crystal & symmetry & functional & result \\
\hline
hexagonal GdRh$_5$Si$_3$ & P6$_3$/m, No. 176 & r2SCAN meta-GGA & unit cell volume 807.8 Å³; number of formula units Z 6 \\
tetragonal LuB$_2$C$_2$ & P4/mbm, No. 127 & DFT (PBEsol) & volume of the conventional unit cell 95.08 Å³; number of atoms in the cell 10 \\
tetragonal Cu$_5$Al$_4$ & I4/mmm, No. 139 & EAM (force field) & volume of the conventional unit cell 227.4 Å³; number of atoms in the cell 18; volume per atom 12.64 Å³ \\
Ba3PbCl8 & Pm & r2SCAN meta-GGA & cell volume V 347.8 Å³; number of atoms in the cell 12 \\
trigonal MgHg$_2$O$_3$ & P3m1, No. 156 & r2SCAN meta-GGA & volume of the unit cell 92.50 Å³; number of atoms in the cell 6 \\
TaW & C2/m & MACE-MPA-0 (machine-learned potential) & volume of the unit cell (12 atoms) 204.9 Å³ \\
orthorhombic Mg$_5$GaSn$_6$ & Cmmm, No. 65 & r2SCAN meta-GGA & cell volume (24 atoms) 560.9 Å³ \\
hexagonal TiTaCu$_2$ & P$\bar{6}$m2, No. 187 & PET-OMAD-S (machine-learned potential) & volume of the conventional unit cell (Z = 1) 57.88 Å³; volume per atom 14.47 Å³ \\
cubic LaCrF$_6$ & Fm$\bar{3}$m, No. 225 & HSE06 hybrid DFT & volume of the unit cell (Z = 4) 607.3 Å³ \\
tetragonal CsLaRu$_4$As$_4$ & P4/mmm, No. 123 & DFT (PBE) & cell volume (10 atoms) 222.9 Å³ \\
trigonal RuNiBi$_2$ & P$\bar{3}$m1, No. 164 & MACE-MPA-0 (machine-learned potential) & volume of the unit cell (Z = 1) 80.69 Å³ \\
alpha-As2Te3 & C2/m & rVV10 & unit cell volume (Z = 4) 608.0 Å³; volume per atom 30.40 Å³ \\
ThUHg6 & P-3m1 & DFT (PBE) & unit cell volume (16 atoms) 401.9 Å³ \\
litidionite (KNaCuSi$_4$O$_{10}$) & - & r²SCAN+U & volume of the conventional unit cell (Z = 2) 454.6 Å³ \\
YHgIO6 & P312 & r²SCAN+rVV10 & volume of the unit cell 125.1 Å³; number of formula units Z 1; volume per atom 13.90 Å³ \\
tetragonal Mg$_2$ZnTe$_3$ & I$\bar{4}$m2, No. 119 & PET-MAD-S 1.6 (machine-learned potential) & unit cell volume 382.6 Å³; number of formula units Z 2 \\
tetragonal RbMgInP$_2$ & P$\bar{4}$m2, No. 115 & PET-MAD-S 1.6 (machine-learned potential) & cell volume 153.6 Å³; number of atoms in the cell 5 \\
C11H11CaNO7 & P-1, no. 2 & r²SCAN+rVV10 & volume of the unit cell (62 atoms) 600.2 Å³; volume per atom 9.680 Å³ \\
trigonal Co$_2$Al$_2$Si & P$\bar{3}$m1, No. 164 & vdW-DF3-opt2 & unit cell volume 63.82 Å³; number of atoms in the cell 5; volume per atom 12.76 Å³ \\
monoclinic Li$_3$PuS$_4$ & P2/c, No. 13 & r2SCAN meta-GGA & volume of the unit cell (Z = 2) 301.9 Å³ \\
tetragonal FeGaAl & I4mm, No. 107 & HSE06 hybrid DFT & volume of the unit cell (Z = 2) 74.78 Å³ \\
ceria (cerium dioxide) & Fm$\bar{3}$m, No. 225 & PET-OMat-S (machine-learned potential) & unit cell volume (12 atoms) 163.1 Å³ \\
monoclinic SnPtSSe$_3$ & Cm, No. 8 & HSE06+D3 & unit-cell volume (12 atoms) 277.1 Å³; volume per atom 23.09 Å³ \\
NiAs-type magnesium selenide & P6$_3$/mmc, No. 194 & PET-OMAD-S (machine-learned potential) & unit-cell volume 81.26 Å³; number of atoms in the cell 4; volume per atom 20.31 Å³ \\